crystal & space group & system & functional & remark & result \\
\hline
CSi & P6$_3$mc, No. 186 & Hf interstitial migration, 4H, charge state +4 & HSE06 & - & migration barrier (within the (0 0 1) plane) 2.26 eV \\
CuAu-I AlAs$_2$Ga & - & Al interstitial migration, ion charge: 3, path: the easiest & HSE06 on a learned potential's paths & - & migration barrier 1.02 eV \\
Mo & Im$\bar{3}$m, No. 229 & vacancy-assisted diffusion of substitutional Ag on Mo sites, bcc & r²SCAN & - & migration barrier (in all three dimensions) 1.48 eV; top of the highest hop in which the guest moves 0.64 eV; activation energy of diffusion 4.03 eV; vacancy formation energy 3.07 eV; solute-vacancy binding energy (positive if they attract) 0.51 eV \\
BGa$_7$N$_8$ & Cm, No. 8 & vacancy-mediated Ga self-diffusion, ion charge: 3, path: the easiest & r2SCAN on a learned potential's paths & - & migration barrier 1.78 eV \\
BN & - & Au interstitial migration, zinc-blende, charge state -1 & RPA+ on HSE06's orbitals & this method missed its lab check & migration barrier (in all three dimensions) 5.71 eV \\
HfO$_4$Si & - & Ni interstitial migration, zircon-type, charge state 0 & r²SCAN & this method missed its lab check & migration barrier (along [0 0 1]) 0.17 eV \\
ZrO2 & - & Y migration by the vacancy mechanism, monoclinic, on Zr's site, paired with a vacancy of Zr, charge -5 & RPA+ on HSE06's orbitals & The guest and the vacancy have formal charges of one sign, so they may repel, and be kept together only by the definition; this method missed its lab check & migration barrier (along [0 0 1]) 2.47 eV \\
AsGa & F$\bar{4}$3m, No. 216 & W interstitial migration, zinc-blende, charge state +2, unpaired electrons: 2 & HSE06 & The search reached its limit of time before it had tried every likely hop, so a lower path is likelier than usual; If the spin changes on the way, to 4 unpaired electrons, the barrier in r2SCAN could be as low as 1.17 eV; If the spin changes on the way, to 4 unpaired electrons, the barrier in HSE06 could be as low as 1.24 eV & migration barrier (in all three dimensions) 1.50 eV \\
In$_2$O$_3$ & Ia$\bar{3}$, No. 206 & Br interstitial migration, bixbyite, charge state +1 & HSE06 & - & migration barrier (in all three dimensions) 1.20 eV \\
Cu2O & Pn-3m & Ge migration by the interstitial mechanism, cuprite, charge +2 & r²SCAN & - & migration barrier (in all three dimensions) 0.34 eV \\
NiSi & Pnma, No. 62 & vacancy-assisted diffusion of substitutional B on Si sites, orthorhombic & r²SCAN & - & migration barrier (along [0 1 0]) 0.90 eV; top of the highest hop in which the guest moves 0.41 eV; upper bound on the migration barrier (in all three dimensions) 1.45 eV \\
AgGdSi & P$\bar{6}$2m, No. 189 & Ag interstitial migration, path: the easiest & r2SCAN on a learned potential's paths & - & migration barrier 0.25 eV \\
GeSi & - & Mn interstitial migration, ordered zinc-blende, charge state +1, unpaired electrons: 4 & RPA+ on HSE06's orbitals & - & migration barrier (in all three dimensions) 0.56 eV \\
BRu & P$\bar{6}$m2, No. 187 & B interstitial migration, path: the easiest & r2SCAN on a learned potential's paths & - & migration barrier 0.90 eV \\
Sc2O3 & - & Li migration by the interstitial mechanism, bixbyite, charge +1 & r²SCAN & this method missed its lab check & migration barrier (in all three dimensions) 0.52 eV \\
MgO & Fm-3m & Be migration by the interstitial mechanism, rock-salt, charge +2 & r²SCAN & - & migration barrier (in all three dimensions) 2.28 eV \\
InOSc$_2$ & Cmcm, No. 63 & vacancy-mediated O self-diffusion, path: the easiest & r2SCAN on a learned potential's paths & - & migration barrier 2.48 eV \\
O$_2$Ti & - & As interstitial migration, anatase, charge state +5 & r²SCAN & this method missed its lab check & migration barrier (in all three dimensions) 1.75 eV \\
O$_2$Si & - & H interstitial migration, α-quartz, charge state +1 & HSE06 & this method missed its lab check & migration barrier (along [0 0 1]) 0.31 eV \\
AlN & - & Pt interstitial migration, wurtzite, charge state 0 & r²SCAN & this method missed its lab check & migration barrier (within the (0 0 1) plane) 1.27 eV \\
Chevrel-phase Mo$_3$Se$_4$ & - & vacancy-mediated Se self-diffusion, path: the easiest & r2SCAN on a learned potential's paths & - & migration barrier 1.48 eV \\
HfO$_2$ & - & vacancy-assisted diffusion of substitutional In on Hf sites, polar orthorhombic, charge state -5 & HSE06 & The guest and the vacancy have formal charges of one sign, so they may repel, and be kept together only by the definition; The r2SCAN search in 96 sites also met a path whose top is at only about 2.2 eV; this method missed its lab check & migration barrier (within the (0 1 0) plane) 2.77 eV \\
C & - & Au interstitial migration, diamond-cubic, charge state -1 & RPA+ on r2SCAN's orbitals & - & migration barrier (in all three dimensions) 7.64 eV \\
N$_4$Si$_3$ & - & Mn interstitial migration, β-phase, charge state +2, unpaired electrons: 5 & r²SCAN & this method missed its lab check & migration barrier (along [0 0 1]) 0.02 eV \\
Si & - & Fe migration by the interstitial mechanism, diamond-cubic, charge +1, unpaired electrons: 3 & CCSD(T) embedded in RPA+ & The lowest form's or the saddle's largest moves, in the smaller cell and then in HSE06, add up to over 0.8 Å, so HSE06's value is less sure & migration barrier (in all three dimensions) 0.66 eV \\
AlAs & - & Ca interstitial migration, zinc-blende, charge state +2 & RPA+ on HSE06's orbitals & - & migration barrier (in all three dimensions) 1.56 eV \\
BeCdS$_2$ & Pmc2$_1$, No. 26 & vacancy-mediated Be self-diffusion, ion charge: 2, path: the easiest & r2SCAN on a learned potential's paths & - & migration barrier 1.30 eV \\
Hf$_9$SeW$_4$ & P6$_3$/mmc, No. 194 & vacancy-mediated Se self-diffusion, path: the easiest & r2SCAN on a learned potential's paths & - & migration barrier 4.23 eV \\
YOF & R-3m & H migration by the interstitial mechanism, rhombohedral, charge -1 & r²SCAN & - & migration barrier (in all three dimensions) 1.30 eV \\
La$_2$O$_3$ & P$\bar{3}$m1, No. 164 & vacancy-assisted diffusion of substitutional Ca on La sites, hexagonal, charge state -4 & HSE06 & The guest and the vacancy have formal charges of one sign, so they may repel, and be kept together only by the definition & migration barrier (within the (0 0 1) plane) 1.49 eV; top of the highest hop in which the guest moves 1.46 eV \\
B$_3$Cr$_5$ & I4/mcm, No. 140 & vacancy-mediated Cr self-diffusion, path: the easiest & r2SCAN on a learned potential's paths & - & migration barrier 2.44 eV \\
SeZn & F$\bar{4}$3m, No. 216 & vacancy-assisted diffusion of substitutional Na on Zn sites, zinc-blende, charge state -3 & r²SCAN & The guest and the vacancy have formal charges of one sign, so they may repel, and be kept together only by the definition; In r2SCAN a form with the empty site further from the guest, or the host further rearranged, lies up to 0.2 eV below the lowest compact form; The r2SCAN search in 128 sites also met a path whose top is at only about 1.0 eV & migration barrier (in all three dimensions) 1.20 eV \\